Simulation summary

monoclinic LaScW2C3 (Cm, no. 8); r2SCAN meta-GGA; electrons per atom (filled shells, La 5d) 2.2; electrons per atom (filled shells, La 4f) 0.2; band centre from the Fermi level (filled shells, La 4f) -2.19 eV; electrons per atom (filled shells, Sc 3d) 1.7; band centre from the Fermi level (filled shells, Sc 3d) -2.47 eV; electrons per atom (filled shells, W 5d) 4.7
SO2F2 (P41212); r2SCAN+rVV10; electrons per atom (filled shells, S 3p) 1.3; band centre from the valence band top (filled shells, S 3p) -5.69 eV; electrons per atom (filled shells, O 2p) 4.7; band centre from the valence band top (filled shells, O 2p) -1.81 eV; electrons per atom (filled shells, F 2p) 5.4; band centre from the valence band top (filled shells, F 2p) -4.44 eV
La2Y5 (C2/c); r2SCAN meta-GGA; electrons per atom (filled shells, La 5d) 2.5; band centre from the Fermi level (filled shells, La 5d) -1.05 eV; electrons per atom (filled shells, La 4f) 0.1; band centre from the Fermi level (filled shells, La 4f) -0.60 eV; electrons per atom (filled shells, Y 4d) 1.9; band centre from the Fermi level (filled shells, Y 4d) -0.90 eV
monoclinic magnesium niobate (MgNb2O6) (P21/c, no. 14); r2SCAN meta-GGA; electrons per atom (filled shells, Nb 4d) 2.5; band centre from the valence band top (filled shells, Nb 4d) -3.45 eV; electrons per atom (filled shells, O 2p) 4.9; band centre from the valence band top (filled shells, O 2p) -2.07 eV
ScMgNiPt (F-43m); r2SCAN meta-GGA; electrons per atom (filled shells, Sc 3d) 2.0; band centre from the Fermi level (filled shells, Sc 3d) -2.67 eV; electrons per atom (filled shells, Ni 3d) 9.0; band centre from the Fermi level (filled shells, Ni 3d) -1.65 eV; electrons per atom (filled shells, Pt 5d) 9.1; band centre from the Fermi level (filled shells, Pt 5d) -3.87 eV
monoclinic Zr6NbAl5 (P2/m, no. 10); r2SCAN meta-GGA; electrons per atom (filled shells, Zr 4d) 3.2; band centre from the Fermi level (filled shells, Zr 4d) -1.76 eV; electrons per atom (filled shells, Nb 4d) 4.4; band centre from the Fermi level (filled shells, Nb 4d) -1.38 eV; electrons per atom (filled shells, Al 3p) 2.2; band centre from the Fermi level (filled shells, Al 3p) -2.47 eV
tetragonal CaSn (I4/mmm, no. 139); r2SCAN meta-GGA; electrons per atom (filled shells, Sn 5s) 1.7; band centre from the Fermi level (filled shells, Sn 5s) -7.26 eV; electrons per atom (filled shells, Sn 5p) 3.5; band centre from the Fermi level (filled shells, Sn 5p) -2.18 eV
tetragonal CaMg3In4 (P4/mmm, no. 123); r2SCAN meta-GGA; electrons per atom (filled shells, In 5s) 1.5; band centre from the Fermi level (filled shells, In 5s) -5.34 eV; electrons per atom (filled shells, In 5p) 2.7; band centre from the Fermi level (filled shells, In 5p) -2.64 eV
monoclinic Hg(PF6)Cl (C2, no. 5); r2SCAN+rVV10; electrons per atom (filled shells, Hg 5d) 9.9; band centre from the valence band top (filled shells, Hg 5d) -4.57 eV; electrons per atom (filled shells, P 3p) 0.8; band centre from the valence band top (filled shells, P 3p) -6.44 eV; electrons per atom (filled shells, Cl 3p) 5.4; band centre from the valence band top (filled shells, Cl 3p) -1.16 eV
LaTe2S (Cmcm); r2SCAN+rVV10; electrons per atom (filled shells, La 5d) 1.8; electrons per atom (filled shells, La 4f) 0.2; band centre from the Fermi level (filled shells, La 4f) -2.20 eV; electrons per atom (filled shells, Te 5s) 1.9; band centre from the Fermi level (filled shells, Te 5s) -11.43 eV; electrons per atom (filled shells, Te 5p) 4.1
cubic CuCr4RhSe8 (F-43m, no. 216); r2SCAN meta-GGA; electrons per atom (filled shells, Se 4p) 4.6; band centre from the Fermi level (filled shells, Se 4p) -3.46 eV
tetragonal SrTiNbIr2 (I-4m2, no. 119); r2SCAN meta-GGA; electrons per atom (filled shells, Ti 3d) 2.8; band centre from the Fermi level (filled shells, Ti 3d) -2.14 eV; electrons per atom (filled shells, Nb 4d) 4.4; band centre from the Fermi level (filled shells, Nb 4d) -2.53 eV; electrons per atom (filled shells, Ir 5d) 8.0; band centre from the Fermi level (filled shells, Ir 5d) -3.24 eV